PbVO<sub>3</sub>Cl (No. 62), hole transport
functional: HSE06 + spin-orbit coupling
highest power factor over relaxation time (300 K): 12 ×10¹⁰ W/(m K² s)
highest power factor over relaxation time (600 K): 19 ×10¹⁰ W/(m K² s)
highest power factor over relaxation time (900 K): 21 ×10¹⁰ W/(m K² s)

YMgScS<sub>4</sub> (yttrium magnesium scandium sulfide) (No. 74), hole transport
functional: HSE06 + spin-orbit coupling
highest power factor over relaxation time (300 K): 11 ×10¹⁰ W/(m K² s)
highest power factor over relaxation time (600 K): 34 ×10¹⁰ W/(m K² s)
highest power factor over relaxation time (900 K): 51 ×10¹⁰ W/(m K² s)

Y2(CN2)3 (R-3c), holes
functional: r2SCAN + spin-orbit coupling
highest power factor over relaxation time (300 K): 30 ×10¹⁰ W/(m K² s)
highest power factor over relaxation time (600 K): 36 ×10¹⁰ W/(m K² s)
highest power factor over relaxation time (900 K): 35 ×10¹⁰ W/(m K² s)

HfRuIrAl (F-43m), holes
functional: HSE06 + spin-orbit coupling
highest power factor over relaxation time (300 K): 3.9 ×10¹⁰ W/(m K² s)
highest power factor over relaxation time (600 K): 12 ×10¹⁰ W/(m K² s)
highest power factor over relaxation time (900 K): 28 ×10¹⁰ W/(m K² s)

Cs<sub>2</sub>Cd(SeO<sub>3</sub>)<sub>2</sub> (No. 166), electron transport
functional: HSE06 + spin-orbit coupling
highest power factor over relaxation time (300 K): 4.2 ×10¹⁰ W/(m K² s)
highest power factor over relaxation time (600 K): 10 ×10¹⁰ W/(m K² s)
highest power factor over relaxation time (900 K): 15 ×10¹⁰ W/(m K² s)

ZnAlON (No. 26), electron transport
functional: r2SCAN + spin-orbit coupling
highest power factor over relaxation time (300 K): 2.2 ×10¹⁰ W/(m K² s)
highest power factor over relaxation time (600 K): 6.1 ×10¹⁰ W/(m K² s)
highest power factor over relaxation time (900 K): 11 ×10¹⁰ W/(m K² s)

Mg<sub>3</sub>SeS<sub>2</sub> (No. 71), electron transport
functional: r2SCAN + spin-orbit coupling
highest power factor over relaxation time (300 K): 7.5 ×10¹⁰ W/(m K² s)
highest power factor over relaxation time (600 K): 21 ×10¹⁰ W/(m K² s)
highest power factor over relaxation time (900 K): 38 ×10¹⁰ W/(m K² s)

Cu<sub>2</sub>CdSnTe<sub>3</sub>S (No. 8), electron transport
functional: HSE06 + spin-orbit coupling
highest power factor over relaxation time (300 K): 3.1 ×10¹⁰ W/(m K² s)
highest power factor over relaxation time (600 K): 8.7 ×10¹⁰ W/(m K² s)
highest power factor over relaxation time (900 K): 17 ×10¹⁰ W/(m K² s)

Bi12SnO20 (I23), holes
functional: HSE06 + spin-orbit coupling
highest power factor over relaxation time (300 K): 11 ×10¹⁰ W/(m K² s)
highest power factor over relaxation time (600 K): 26 ×10¹⁰ W/(m K² s)
highest power factor over relaxation time (900 K): 33 ×10¹⁰ W/(m K² s)

D024 ZrPt<sub>3</sub> (No. 194), electron transport
functional: HSE06 + spin-orbit coupling
highest power factor over relaxation time (300 K): 0.079 ×10¹⁰ W/(m K² s)
highest power factor over relaxation time (600 K): 0.092 ×10¹⁰ W/(m K² s)
highest power factor over relaxation time (900 K): 0.083 ×10¹⁰ W/(m K² s)

nadorite (PbSbO<sub>2</sub>Cl), hole transport
functional: HSE06 + spin-orbit coupling
highest power factor over relaxation time (300 K): 8.2 ×10¹⁰ W/(m K² s)
highest power factor over relaxation time (600 K): 18 ×10¹⁰ W/(m K² s)
highest power factor over relaxation time (900 K): 28 ×10¹⁰ W/(m K² s)

In<sub>2</sub>TeS<sub>4</sub> (No. 87), electron transport
functional: r2SCAN + spin-orbit coupling
highest power factor over relaxation time (300 K): 8.9 ×10¹⁰ W/(m K² s)
highest power factor over relaxation time (600 K): 22 ×10¹⁰ W/(m K² s)
highest power factor over relaxation time (900 K): 35 ×10¹⁰ W/(m K² s)

monoclinic Rb<sub>2</sub>KInF<sub>6</sub>, electron transport
functional: r2SCAN + spin-orbit coupling
highest power factor over relaxation time (300 K): 3.2 ×10¹⁰ W/(m K² s)
highest power factor over relaxation time (600 K): 8.7 ×10¹⁰ W/(m K² s)
highest power factor over relaxation time (900 K): 16 ×10¹⁰ W/(m K² s)

Bi<sub>2</sub>GeO<sub>5</sub> (No. 36), electron transport
functional: HSE06 + spin-orbit coupling
highest power factor over relaxation time (300 K): 4.3 ×10¹⁰ W/(m K² s)
highest power factor over relaxation time (600 K): 12 ×10¹⁰ W/(m K² s)
highest power factor over relaxation time (900 K): 18 ×10¹⁰ W/(m K² s)

BaC2 (C2/c), electrons
functional: HSE06 + spin-orbit coupling
highest power factor over relaxation time (300 K): 3.9 ×10¹⁰ W/(m K² s)
highest power factor over relaxation time (600 K): 11 ×10¹⁰ W/(m K² s)
highest power factor over relaxation time (900 K): 22 ×10¹⁰ W/(m K² s)

SrLa<sub>2</sub>S<sub>2</sub>F<sub>4</sub> (No. 139), electron transport
functional: HSE06 + spin-orbit coupling
highest power factor over relaxation time (300 K): 4.6 ×10¹⁰ W/(m K² s)
highest power factor over relaxation time (600 K): 11 ×10¹⁰ W/(m K² s)
highest power factor over relaxation time (900 K): 17 ×10¹⁰ W/(m K² s)

Ag<sub>2</sub>CdSiSeS<sub>3</sub> (No. 8), electron transport
functional: r2SCAN + spin-orbit coupling
highest power factor over relaxation time (300 K): 1.8 ×10¹⁰ W/(m K² s)
highest power factor over relaxation time (600 K): 4.9 ×10¹⁰ W/(m K² s)
highest power factor over relaxation time (900 K): 8.7 ×10¹⁰ W/(m K² s)

Li-La-Bi compound Li<sub>3</sub>LaBi<sub>2</sub> (No. 164), hole transport
functional: r2SCAN + spin-orbit coupling
remark: The undoped crystal's own electrons and holes change the coefficient by 10 μV/K or more up to 10¹⁹ per cm³ at 300 K, up to 10²⁰ at 600 K and up to 10²⁰ at 900 K, and the second set's often at heavier doping and lower temperature too. Those values, of which some even have their sign reversed, hang on the overlap, and on giving electrons and holes the same relaxation time. r2SCAN can close a real gap. HSE06 gives these bands no gap
highest power factor over relaxation time (with a coefficient of at least 100 microvolt per K, 300 K): 4.7 ×10¹⁰ W/(m K² s)
highest power factor over relaxation time (with a coefficient of at least 100 microvolt per K, 600 K): 14 ×10¹⁰ W/(m K² s)
highest power factor over relaxation time (with a coefficient of at least 100 microvolt per K, 900 K): 33 ×10¹⁰ W/(m K² s)

tricalcium tungstate (No. 14), electron transport
functional: HSE06 + spin-orbit coupling
highest power factor over relaxation time (300 K): 9.1 ×10¹⁰ W/(m K² s)
highest power factor over relaxation time (600 K): 22 ×10¹⁰ W/(m K² s)
highest power factor over relaxation time (900 K): 28 ×10¹⁰ W/(m K² s)

double half-Heusler Ti<sub>2</sub>Ni<sub>2</sub>InSb, electron transport
functional: HSE06 + spin-orbit coupling
highest power factor over relaxation time (300 K): 14 ×10¹⁰ W/(m K² s)
highest power factor over relaxation time (600 K): 33 ×10¹⁰ W/(m K² s)
highest power factor over relaxation time (900 K): 54 ×10¹⁰ W/(m K² s)

Ba<sub>2</sub>BiInO<sub>6</sub> (barium bismuth indium oxide) (No. 225), electron transport
functional: r2SCAN + spin-orbit coupling
remark: The undoped crystal's own electrons and holes change the coefficient by 10 μV/K or more up to 10¹⁸ per cm³ at 300 K, up to 10¹⁹ at 600 K and up to 10¹⁹ at 900 K, and the second set's often at heavier doping and lower temperature too. Those values hang on the gap, and on giving electrons and holes the same relaxation time. r2SCAN usually makes a gap too narrow. HSE06 gives these bands a gap of 0.89 eV
highest power factor over relaxation time (300 K): 1.2 ×10¹⁰ W/(m K² s)
highest power factor over relaxation time (600 K): 3.1 ×10¹⁰ W/(m K² s)
highest power factor over relaxation time (900 K): 5.8 ×10¹⁰ W/(m K² s)

SrMg2FeH8 (P-3m1), holes
functional: r2SCAN + spin-orbit coupling
remark: The holes are so heavy that they may hop rather than move in bands, which the calculation assumes
highest power factor over relaxation time (300 K): 15 ×10¹⁰ W/(m K² s)
highest power factor over relaxation time (600 K): 19 ×10¹⁰ W/(m K² s)
highest power factor over relaxation time (900 K): 20 ×10¹⁰ W/(m K² s)

Ga<sub>4</sub>GeSb<sub>2</sub>Te (No. 121), hole transport
functional: HSE06 + spin-orbit coupling
highest power factor over relaxation time (300 K): 4.7 ×10¹⁰ W/(m K² s)
highest power factor over relaxation time (600 K): 17 ×10¹⁰ W/(m K² s)
highest power factor over relaxation time (900 K): 36 ×10¹⁰ W/(m K² s)

ordered Ga<sub>0.125</sub>Al<sub>0.875</sub>N (No. 8), hole transport
functional: r2SCAN + spin-orbit coupling
highest power factor over relaxation time (300 K): 8.9 ×10¹⁰ W/(m K² s)
highest power factor over relaxation time (600 K): 32 ×10¹⁰ W/(m K² s)
highest power factor over relaxation time (900 K): 53 ×10¹⁰ W/(m K² s)

Cd<sub>2</sub>As<sub>3</sub>I (No. 15), electron transport
functional: r2SCAN + spin-orbit coupling
highest power factor over relaxation time (with a coefficient of at least 100 microvolt per K, 300 K): 5.2 ×10¹⁰ W/(m K² s)
highest power factor over relaxation time (with a coefficient of at least 100 microvolt per K, 600 K): 20 ×10¹⁰ W/(m K² s)

CdGa<sub>4</sub>As<sub>4</sub>Se (No. 160), electron transport
functional: HSE06 + spin-orbit coupling
highest power factor over relaxation time (300 K): 1.3 ×10¹⁰ W/(m K² s)
highest power factor over relaxation time (600 K): 4.8 ×10¹⁰ W/(m K² s)
highest power factor over relaxation time (900 K): 13 ×10¹⁰ W/(m K² s)

olivine-type lithium magnesium phosphate, hole transport
functional: r2SCAN + spin-orbit coupling
highest power factor over relaxation time (300 K): 8.1 ×10¹⁰ W/(m K² s)
highest power factor over relaxation time (600 K): 18 ×10¹⁰ W/(m K² s)
highest power factor over relaxation time (900 K): 23 ×10¹⁰ W/(m K² s)

zinc telluride (No. 181), electron transport
functional: HSE06 + spin-orbit coupling
highest power factor over relaxation time (with a coefficient of at least 100 microvolt per K, 300 K): 5.8 ×10¹⁰ W/(m K² s)
highest power factor over relaxation time (with a coefficient of at least 100 microvolt per K, 900 K): 48 ×10¹⁰ W/(m K² s)

platinum diselenide (No. 166), hole transport
functional: r2SCAN + spin-orbit coupling
remark: The undoped crystal's own electrons and holes change the coefficient by 10 μV/K or more up to 10¹⁹ per cm³ at 600 K and up to 10²⁰ at 900 K, and the second set's often at heavier doping and lower temperature too. Those values, of which some even have their sign reversed, hang on the gap, and on giving electrons and holes the same relaxation time. r2SCAN usually makes a gap too narrow. HSE06 gives these bands a gap of 0.76 eV
highest power factor over relaxation time (300 K): 12 ×10¹⁰ W/(m K² s)
highest power factor over relaxation time (600 K): 30 ×10¹⁰ W/(m K² s)
highest power factor over relaxation time (900 K): 48 ×10¹⁰ W/(m K² s)

Al<sub>2</sub>CS (No. 122), electron transport
functional: r2SCAN + spin-orbit coupling
highest power factor over relaxation time (300 K): 4.5 ×10¹⁰ W/(m K² s)
highest power factor over relaxation time (600 K): 16 ×10¹⁰ W/(m K² s)
highest power factor over relaxation time (900 K): 31 ×10¹⁰ W/(m K² s)

half-Heusler ZrRhBi, hole transport
functional: r2SCAN + spin-orbit coupling
remark: The undoped crystal's own electrons and holes change the coefficient by 10 μV/K or more up to 10¹⁸ per cm³ at 900 K, and the second set's often at heavier doping and lower temperature too. Those values hang on the gap, and on giving electrons and holes the same relaxation time. HSE06 gives these bands a gap of 1.25 eV
highest power factor over relaxation time (300 K): 7.9 ×10¹⁰ W/(m K² s)
highest power factor over relaxation time (600 K): 29 ×10¹⁰ W/(m K² s)
highest power factor over relaxation time (900 K): 61 ×10¹⁰ W/(m K² s)

ZrTi2Ni4As4 (Pm), holes
functional: HSE06 + spin-orbit coupling
highest power factor over relaxation time (300 K): 1.3 ×10¹⁰ W/(m K² s)
highest power factor over relaxation time (600 K): 3.1 ×10¹⁰ W/(m K² s)
highest power factor over relaxation time (900 K): 3.0 ×10¹⁰ W/(m K² s)